First-principles data

compound; space group; method; remark; result
SrBaSi; F-43m, #216; r2SCAN+rVV10; -; net magnetic moment 0.00 μB per formula unit
CdAsP; I2_12_12_1, #24; HSEsol; -; magnetic moment 0.00 μB/formula unit
BiRu2O7; I212121; r²SCAN; -; total magnetic moment per formula unit 0.00 μB
Sr5VSb4; R3; r²SCAN; -; total spin moment 0.00 μB/formula unit
NiFeMn2; P4mm, #99; r²SCAN; -; total spin moment per formula unit 0.00 μB
Al2Co2Ir2FeHf; P-4m2, #115; HSE; another spin order may be lower; magnetic moment per formula unit 6.0 μB
MnBiO4; Cmcm, #63; r2SCAN+U; -; total magnetic moment 0.00 μB/formula unit
Al8W3; C2/m, #12; r²SCAN; -; net moment 0.00 μB/formula unit
AlNiCu2; P4mm, #99; r²SCAN; -; net magnetic moment per f.u. 0.00 Bohr magnetons
V2RuO6; P2_1, #4; r2SCAN+U; -; total magnetic moment per formula unit 0.00 μB
cobalt tantalate; P4_2/mnm, #136; RPBE; other calculations of this phase find no net moment; total magnetic moment 3.00 μB/formula unit
Zn5Se4S; I-4, #82; r2SCAN+rVV10; -; net moment 0.00 μB/formula unit